pyrite-type PbO2 was studied in DFT (LDA), where its unit cell volume (Z = 4) equals 153.8 Å³. Within DFT (r2SCAN), Ga5B3P8 (space group R3m, #160) is found to have a unit-cell volume (hexagonal axes, Z = 3) of 815.0 Å³ and a volume per atom of 16.98 Å³. GeSi2O6 (space group C222, #21) was studied in DFT-PBEsol, where its unit cell volume equals 265.8 Å³ and its number of atoms in the cell equals 18. Within r2SCAN+rVV10, BaMgGeSe4 (space group P21/m, #11) is found to have a unit cell volume (14 atoms) of 384.6 Å³ and a volume per atom of 27.47 Å³. HfRuGe (space group Pnma, #62) was studied in HISS, where its unit cell volume (Z = 4) equals 195.1 Å³ and its volume per atom equals 16.26 Å³. Within DFT (r2SCAN), Li10Ag2O7 (space group I-4m2) is found to have a conventional cell volume of 356.4 Å³ and a number of formula units Z of 2. Ge11Si (space group Cm, #8) was studied in DFT (r2SCAN), where its unit cell volume equals 542.0 Å³, its number of atoms in the cell equals 24 and its volume per atom equals 22.58 Å³. TiMnO4 (space group P21/c, #14) was studied in DFT (r2SCAN), where its cell volume V equals 118.0 Å³ and its number of formula units Z equals 2. Within rev-vdW-DF2, LiClO4 (space group I41/amd, #141) is found to have a cell volume V of 286.3 Å³ and a number of atoms in the cell of 24. double perovskite Ca2NiWO6 was studied in r2SCAN+U, where its unit-cell volume equals 229.8 Å³, its number of formula units Z equals 2 and its volume per atom equals 11.49 Å³. Mn2FeNbO6 (space group R3) was studied in DFT (r2SCAN), where its unit cell volume (hexagonal axes) equals 332.1 Å³, its number of formula units Z equals 3 and its volume per atom equals 11.07 Å³. Sr8V4O17 (space group Imm2, #44) was studied in PBE+U, where its unit cell volume equals 921.0 Å³ and its number of formula units Z equals 2. Co2Al5 (space group P63/mmc, #194) was studied in optB86b-vdW, where its cell volume (Z = 4) equals 382.5 Å³. Within MACE-MPA-0 (machine-learned potential), La2Y2ScAl3O12 (space group P-4, #81) is found to have a unit cell volume (20 atoms) of 226.6 Å³. Within r2SCAN+rVV10, PbY2I2 (space group R-3m) is found to have a unit cell volume (hexagonal axes) of 530.9 Å³, a number of formula units Z of 3 and a volume per atom of 35.39 Å³. Sr3ScRhO6 (space group R-3c) was studied in DFT (r2SCAN), where its volume of the unit cell (hexagonal axes, Z = 6) equals 895.6 Å³ and its volume per atom equals 13.57 Å³. Within PET-OMat-S (machine-learned potential), Ni2W3 (space group Immm, #71) is found to have a cell volume (10 atoms) of 141.1 Å³. InSe (space group R3m, #160) was studied in PET-OMat-S+D3(BJ) (machine-learned potential), where its unit cell volume (hexagonal axes, Z = 6) equals 351.5 Å³ and its volume per atom equals 29.29 Å³. Within DFT (r2SCAN), Mn3Co6Ge2P (space group Immm) is found to have a cell volume of 270.5 Å³ and a number of atoms in the cell of 24. ZrRuSb (space group P31m) was studied in DFT-PBEsol, where its cell volume (Z = 3) equals 168.0 Å³. Within PET-OMAD-S (machine-learned potential), RuCo2Ni2Si10 (space group R3m) is found to have a unit cell volume (hexagonal axes, 45 atoms) of 590.5 Å³ and a volume per atom of 13.12 Å³. Within DFT-PBEsol, Na2CuSbS4 (space group I-42m, #121) is found to have a cell volume V (Z = 2) of 384.0 Å³. Within DFT (r2SCAN), Co4InAs3 (space group Imm2) is found to have a unit cell volume (16 atoms) of 224.3 Å³. Within DFT (r2SCAN), La3RuTl (space group Pm-3m) is found to have a cell volume V of 162.5 Å³, a number of formula units Z of 1 and a volume per atom of 32.51 Å³. Within DFT-PBEsol, Sn3SiGe4 (space group Cm, #8) is found to have a unit-cell volume of 428.5 Å³ and a number of formula units Z of 2. Within vdW-DF-cx, InGaZnO4 (space group R3m, #160) is found to have a cell volume V (hexagonal axes) of 251.8 Å³ and a number of atoms in the cell of 21. Within DFT (r2SCAN), WMnPt14 (space group P4/mmm, #123) is found to have a unit-cell volume (Z = 1) of 243.2 Å³ and a volume per atom of 15.20 Å³. NbS (space group Cm, #8) was studied in HSE12s, where its unit cell volume equals 129.9 Å³, its number of atoms in the cell equals 8 and its volume per atom equals 16.24 Å³. Sr2CrNbO6 (space group C2/m, #12) was studied in hybrid DFT (HSE06) (remark: not the ground state), where its cell volume (20 atoms) equals 243.3 Å³ and its volume per atom equals 12.16 Å³. Within vdW-DF-C09, AlBAs2 (space group P-6m2) is found to have a unit cell volume of 90.01 Å³ and a number of formula units Z of 1. Within WC, Sr2MgAu (space group Amm2, #38) is found to have a cell volume (Z = 2) of 257.8 Å³. Cd3SSe2 (space group P-3m1, #164) was studied in DFT (LDA), where its cell volume V equals 126.5 Å³, its number of formula units Z equals 1 and its volume per atom equals 21.09 Å³.